| Formula | Symmetry | Functional | Result |
|---|---|---|---|
| tetragonal Sn₃NiLa | I4mm | DFT-r2SCAN | n(La 5d) per atom summed over filled states 2.2; mean energy of the filled lanthanum 5d states measured from the Fermi level -2.89 eV; n(La 4f) per atom summed over filled states 0.2; mean energy of the filled lanthanum 4f states measured from the Fermi level -1.42 eV; n(Ni 3d) per atom summed over filled states 8.9; mean energy of the filled nickel 3d states measured from the Fermi level -2.35 eV |
| YBO3 | Cmcm | DFT-r2SCAN | n(Y 4d) per atom summed over filled states 1.1; mean energy of the filled yttrium 4d states measured from the valence band edge -2.64 eV; n(B 2p) per atom summed over filled states 1.0; mean energy of the filled boron 2p states measured from the valence band edge -5.08 eV; n(O 2p) per atom summed over filled states 4.9; mean energy of the filled oxygen 2p states measured from the valence band edge -2.45 eV |
| orthorhombic Co₄Mn₃Ge₆ | Cmm2 | DFT-r2SCAN | n(Ge 4p) per atom summed over filled states 2.9; mean energy of the filled germanium 4p states measured from the Fermi level -4.20 eV |
| orthorhombic Al₂La₃Ge₂ | Immm | DFT-r2SCAN | n(Ge 4s) per atom summed over filled states 1.3; mean energy of the filled germanium 4s states measured from the Fermi level -8.56 eV; n(Ge 4p) per atom summed over filled states 3.0; mean energy of the filled germanium 4p states measured from the Fermi level -2.28 eV |
| orthorhombic TiLaN₂ | Pmmn | DFT-r2SCAN | n(La 5d) per atom summed over filled states 1.6; mean energy of the filled lanthanum 5d states measured from the Fermi level -3.09 eV; n(La 4f) per atom summed over filled states 0.2; mean energy of the filled lanthanum 4f states measured from the Fermi level -2.72 eV; n(Ti 3d) per atom summed over filled states 2.3; mean energy of the filled titanium 3d states measured from the Fermi level -3.90 eV |
| Pd3Ag4 | C2/m | DFT-r2SCAN | n(Pd 4d) per atom summed over filled states 9.5; mean energy of the filled palladium 4d states measured from the Fermi level -2.07 eV; n(Ag 4d) per atom summed over filled states 9.9; mean energy of the filled silver 4d states measured from the Fermi level -4.42 eV |
| RbK2Gd(AsO4)2 | P-3m1 | DFT-r2SCAN | n(Gd 4f) per atom summed over filled states 7.1; mean energy of the filled gadolinium 4f states measured from the valence band edge -2.31 eV; n(As 4s) per atom summed over filled states 0.5; mean energy of the filled arsenic 4s states measured from the valence band edge -7.84 eV; n(As 4p) per atom summed over filled states 1.2; mean energy of the filled arsenic 4p states measured from the valence band edge -4.31 eV |
| tetragonal AuPdBa₂ | P4/mmm | DFT-r2SCAN | n(Ba 5p) per atom summed over filled states 6.0; mean energy of the filled barium 5p states measured from the Fermi level -14.19 eV; n(Pd 4d) per atom summed over filled states 9.7; mean energy of the filled palladium 4d states measured from the Fermi level -2.48 eV; n(Au 5d) per atom summed over filled states 9.8; mean energy of the filled gold 5d states measured from the Fermi level -4.74 eV |
| monoclinic UPb₂Rb₂Se₆ | C2/m | r2SCAN+rVV10 | n(U 5f) per atom summed over filled states 2.8; mean energy of the filled uranium 5f states measured from the valence band edge -0.96 eV; n(Se 4p) per atom summed over filled states 4.5; mean energy of the filled selenium 4p states measured from the valence band edge -1.62 eV |
| rhombohedral W₃TiK₂O₁₂ | R3̄m | DFT-r2SCAN | n(K 3p) per atom summed over filled states 6.0; mean energy of the filled potassium 3p states measured from the valence band edge -12.05 eV; n(Ti 3d) per atom summed over filled states 1.9; mean energy of the filled titanium 3d states measured from the valence band edge -2.82 eV; n(W 5d) per atom summed over filled states 3.0; mean energy of the filled tungsten 5d states measured from the valence band edge -4.15 eV |
| triclinic Np₂KCl₈ | P1̄ | r2SCAN+U | n(K 3p) per atom summed over filled states 6.0; mean energy of the filled potassium 3p states measured from the Fermi level -12.68 eV; n(Np 6d) per atom summed over filled states 1.9; n(Np 5f) per atom summed over filled states 3.9; mean energy of the filled neptunium 5f states measured from the Fermi level -1.27 eV; n(Cl 3p) per atom summed over filled states 5.4 |
| tetragonal Fe₂TaHf | P4/mmm | DFT-r2SCAN | n(Hf 5d) per atom summed over filled states 3.2; mean energy of the filled hafnium 5d states measured from the Fermi level -2.53 eV; n(Ta 5d) per atom summed over filled states 4.0; mean energy of the filled tantalum 5d states measured from the Fermi level -2.86 eV; n(Fe 3d) per atom summed over filled states 6.9; mean energy of the filled iron 3d states measured from the Fermi level -2.02 eV |